DFT (r2SCAN) run on orthorhombic NiSnP(001) surface [Pbca, orthorhombic], treated as non-magnetic finished: surface energy = 0.77 J/m2
SOGGA run on monoclinic NaMn3O6(010) surface [C2/m, monoclinic], film 16.9 angstroms in thickness (remark: doubtful: it includes the strain energy of another functional's geometry) finished: surface energy = 1.27 J/m2
DFT (r2SCAN) run on hexagonal Y2Pd6Sb3(10-10) surface [P-62m, hexagonal], film 6.6 angstroms in thickness finished: surface energy = 1.05 J/m2
PBEsol+D3(BJ) run on InGaAsSb [P2221], (110) surface, 8.6 Å film (remark: doubtful: it includes the strain energy of another functional's geometry) finished: surface energy = 0.75 J/m2
DFT (r2SCAN) run on monoclinic Ba2Zn(PO4)2(310) surface [C2/m, monoclinic] finished: surface energy = 0.48 J/m2
r²SCAN+rVV10 run on monoclinic Sr3Al2As4(101) surface [C2/c, monoclinic], outermost layer Al, subsurface As finished: surface energy = 0.64 J/m2
DFT (r2SCAN) run on cubic GdHg(110) surface [Pm-3m, cubic], film 15.7 angstroms in thickness finished: surface energy = 0.92 J/m2
r²SCAN+rVV10 run on orthorhombic CaBi2(131) surface [Cmcm, orthorhombic] finished: surface energy = 0.60 J/m2
EAM (force field) run on monoclinic Fe2Ni5(001) surface [C2/c, monoclinic], film 12.7 angstroms in thickness finished: surface energy = 2.00 J/m2
DFT (r2SCAN) run on TaCo4Al3 [I4/mmm], (101) surface finished: surface energy = 2.66 J/m2
DFT (r2SCAN) run on Y3Rh [Pnma], (021) surface finished: surface energy = 1.09 J/m2
DFT (r2SCAN) run on tetragonal Pd4CdSi2(100) surface [P4_2/mnm, tetragonal] finished: surface energy = 1.29 J/m2